Calculated properties

Crystal & Space group & System & Method & Remark & Result \\
\hline
H-lanthanum borate & - & interstitial oxygen (O$_{i}$) & r2SCAN with HSE06 band edges & further charges may be stable & zero-phonon line for electron capture in charge state 0 4.32 eV \\
C$_{12}$H$_{10}$CdN$_{2}$O$_{8}$ & No. 13 & nitrogen-site vacancy (V$_{N}$) & r2SCAN+rVV10 with HSE06 band edges & Its formation energy is below zero at every Fermi level, so either the crystal takes up this defect in bulk, or a competing phase that would limit it isn't listed & zero-phonon line for electron capture in charge state +1 1.91 eV; d$_{FC}$ (electron capture, initial charge state +1) 0.67 eV; ⟨ħω⟩ (e⁻ capture, initial q = +1) 121 meV; classical barrier for nonradiative electron capture in the +1 charge state 0.58 eV; luminescence peak if a centre of charge +1 captures an electron radiatively 1.24 eV; 300 K emission peak width (FWHM) for capture of a CBM electron by the +1 charge state 0.67 eV \\
Si2ON2 & Cmc21 & Sc on Si's site & DD-RSH-CAM & further charges may be stable & zero-phonon line for electron capture in charge state 0 6.13 eV; d$_{FC}$ (electron capture, initial charge state 0) 1.31 eV; ⟨ħω⟩ (e⁻ capture, initial q = 0) 88 meV; lower-bound estimate of the Huang–Rhys parameter S for electron trapping in charge state 0 14.8; classical barrier for nonradiative electron capture in the 0 charge state 4.45 eV; luminescence peak if a centre of charge 0 captures an electron radiatively 4.82 eV \\
Sc$_{3}$GaTe$_{6}$ & No. 36 & scandium-site vacancy (V$_{Sc}$), Wyckoff site 8b, x = 0.18, y = 0.4, z = 0.11 & r2SCAN+rVV10 with HSE06 band edges & - & ZPL energy for hole capture by the -2 charge state 0.61 eV; E$_{rel}$ (h⁺ capture at q = -2) 0.20 eV; average vibrational quantum for hole capture by a center of charge -2 8 meV; lower bound on the HR factor for hole capture at charge -2 24.9; classical activation energy for non-radiative capture of a hole by the defect with charge -2 0.21 eV; vertical emission energy for radiative hole capture by the -2 state 0.41 eV \\
tetragonal silver indium sulfide & - & sulfur-on-indium antisite defect (S$_{In}$) & HSE06 & - & ZPL energy for hole capture by the -1 charge state 0.83 eV; E$_{rel}$ (h⁺ capture at q = -1) 0.28 eV; average vibrational quantum for hole capture by a center of charge -1 21 meV; lower bound on the HR factor for hole capture at charge -1 13.5; classical activation energy for non-radiative capture of a hole by the defect with charge -1 0.27 eV; vertical emission energy for radiative hole capture by the -1 state 0.55 eV \\
Mg2TiO4 & P4122 & interstitial O & r2SCAN with HSE06 band edges & further charges may be stable & ZPL energy for hole capture by the -2 charge state 3.50 eV; E$_{rel}$ (h⁺ capture at q = -2) 1.35 eV; average vibrational quantum for hole capture by a center of charge -2 65 meV; lower bound on the HR factor for hole capture at charge -2 21.0; classical activation energy for non-radiative capture of a hole by the defect with charge -2 0.85 eV; vertical emission energy for radiative hole capture by the -2 state 2.15 eV \\
Ag2VO2(AsO4) & P-1 & Mo on V's site & r2SCAN with HSE06 band edges & further charges may be stable & ZPL energy for hole capture by the 0 charge state 1.97 eV; E$_{rel}$ (h⁺ capture at q = 0) 0.64 eV; average vibrational quantum for hole capture by a center of charge 0 70 meV; vertical emission energy for radiative hole capture by the 0 state 1.33 eV; emission linewidth at 300 K for hole capture by the 0 charge state 0.53 eV \\
HfTiO4 & P-1 & Al on Hf's site & r2SCAN with HSE06 band edges & - & zero-phonon line for electron capture in charge state 0 3.97 eV \\
Cs2TeI6 & Fm-3m & Te vacancy & r2SCAN+rVV10 with HSE06 band edges & - & zero-phonon line for electron capture in charge state +1 1.32 eV; d$_{FC}$ (electron capture, initial charge state +1) 0.74 eV; ⟨ħω⟩ (e⁻ capture, initial q = +1) 12 meV; lower-bound estimate of the Huang–Rhys parameter S for electron trapping in charge state +1 64.5; classical barrier for nonradiative electron capture in the +1 charge state 0.11 eV; luminescence peak if a centre of charge +1 captures an electron radiatively 0.58 eV \\
double perovskite Sr$_{2}$CaMoO$_{6}$ & - & substitutional nitrogen impurity at the oxygen site (N$_{O}$), 4e Wyckoff site, (x, y, z) = (0.36, 0.23, 0.05) & r2SCAN with HSE06 band edges & further charges may be stable & zero-phonon line for electron capture in charge state 0 2.03 eV; d$_{FC}$ (electron capture, initial charge state 0) 1.52 eV; ⟨ħω⟩ (e⁻ capture, initial q = 0) 49 meV; lower-bound estimate of the Huang–Rhys parameter S for electron trapping in charge state 0 30.9; classical barrier for nonradiative electron capture in the 0 charge state 0.04 eV \\
Sr$_{6}$SnO$_{8}$ & No. 225 & substitutional manganese impurity at the tin site (Mn$_{Sn}$) & r2SCAN with HSE06 band edges & further charges may be stable & zero-phonon line for electron capture in charge state +1 3.20 eV; d$_{FC}$ (electron capture, initial charge state +1) 0.73 eV; ⟨ħω⟩ (e⁻ capture, initial q = +1) 63 meV; lower-bound estimate of the Huang–Rhys parameter S for electron trapping in charge state +1 11.7; luminescence peak if a centre of charge +1 captures an electron radiatively 2.47 eV \\
PZT 50/50 (Pb$_{2}$ZrTiO$_{6}$) & No. 160 & interstitial nickel (Ni$_{i}$) & HSE06 & further charges may be stable & ZPL energy for hole capture by the +1 charge state 2.10 eV; E$_{rel}$ (h⁺ capture at q = +1) 1.27 eV; average vibrational quantum for hole capture by a center of charge +1 56 meV; lower bound on the HR factor for hole capture at charge +1 22.6; classical activation energy for non-radiative capture of a hole by the defect with charge +1 0.14 eV; vertical emission energy for radiative hole capture by the +1 state 0.83 eV \\
β-dicalcium silicate & - & substitutional neodymium impurity at the calcium site (Nd$_{Ca}$), 4e Wyckoff site, (x, y, z) = (0.02, 0.0, 0.3) & r2SCAN with HSE06 band edges & - & ZPL energy for hole capture by the 0 charge state 5.75 eV; E$_{rel}$ (h⁺ capture at q = 0) 1.35 eV; average vibrational quantum for hole capture by a center of charge 0 66 meV; lower bound on the HR factor for hole capture at charge 0 20.4; classical activation energy for non-radiative capture of a hole by the defect with charge 0 3.59 eV; vertical emission energy for radiative hole capture by the 0 state 4.40 eV \\
Zn$_{3}$BeTe$_{4}$ & No. 215 & substitutional aluminum impurity at the zinc site (Al$_{Zn}$) & r2SCAN+rVV10 with HSE06 band edges & - & ZPL energy for hole capture by the -1 charge state 1.97 eV; E$_{rel}$ (h⁺ capture at q = -1) 0.71 eV; vertical emission energy for radiative hole capture by the -1 state 1.26 eV; emission linewidth at 300 K for hole capture by the -1 charge state 0.46 eV \\
4H-silicon carbide & - & substitutional cobalt impurity at the carbon site (Co$_{C}$), 2a site at (0, 0, 0.19) & HSE06 & - & ZPL energy for hole capture by the 0 charge state 2.29 eV; E$_{rel}$ (h⁺ capture at q = 0) 0.57 eV; average vibrational quantum for hole capture by a center of charge 0 58 meV; lower bound on the HR factor for hole capture at charge 0 9.8; classical activation energy for non-radiative capture of a hole by the defect with charge 0 1.30 eV; vertical emission energy for radiative hole capture by the 0 state 1.72 eV \\
silicon diselenide (SiSe$_{2}$) & No. 14 & substitutional manganese impurity at the silicon site (Mn$_{Si}$), 4e Wyckoff site, (x, y, z) = (0.12, 0.06, 0.12) & r2SCAN+rVV10 with HSE06 band edges & - & zero-phonon line for electron capture in charge state 0 1.92 eV; d$_{FC}$ (electron capture, initial charge state 0) 0.42 eV; ⟨ħω⟩ (e⁻ capture, initial q = 0) 27 meV; lower-bound estimate of the Huang–Rhys parameter S for electron trapping in charge state 0 15.6; luminescence peak if a centre of charge 0 captures an electron radiatively 1.50 eV \\